## CaCdAg$_4$S$_4$ (C2/m, No. 12)
DFT-PBEsol results
unit cell volume: 390.8 Å³
number of atoms in the cell: 20
volume per atom: 19.54 Å³

## KInS$_2$ (R$\bar{3}$m, No. 166)
r2SCAN+rVV10 results
unit cell volume (hexagonal axes): 283.3 Å³
number of atoms in the cell: 12

## SrTeO3 (R3c)
DFT-r2SCAN results
unit-cell volume (hexagonal axes): 530.4 Å³
number of formula units Z: 6

## LiNbO$_3$ (C2/m, No. 12)
PET-OMat-S (machine-learned potential) results
volume of the conventional unit cell (20 atoms): 260.0 Å³
volume per atom: 13.00 Å³

## Ca$_2$Ni$_4$Ge$_3$P (P$\bar{4}$m2, No. 115)
DFT-r2SCAN results
unit cell volume: 157.7 Å³
number of atoms in the cell: 10

## LaRh$_5$Si$_2$ (Immm, No. 71)
DFT-r2SCAN results
volume of the unit cell (Z = 2): 257.6 Å³

## Sc5Pb3 (P63/mcm)
r2SCAN+rVV10 results
unit cell volume (Z = 2): 383.4 Å³

## rutile TiO$_2$
DFT-r2SCAN results
cell volume: 62.70 Å³
number of formula units Z: 2

## KCuP$_2$Se$_5$ (P2$_1$/c, No. 14)
r2SCAN+rVV10 results
volume of the unit cell: 915.5 Å³
number of formula units Z: 4

## AgI (Fm-3m)
PBE+rVV10L results
unit-cell volume: 225.5 Å³
number of atoms in the cell: 8

## InTe (P6$_3$/mmc, No. 194)
optPBE-vdW results
volume of the unit cell (Z = 2): 128.7 Å³

## Sb$_2$SeS$_2$ (Pnma, No. 62)
HSEsol results
unit-cell volume (Z = 4): 501.4 Å³
volume per atom: 25.07 Å³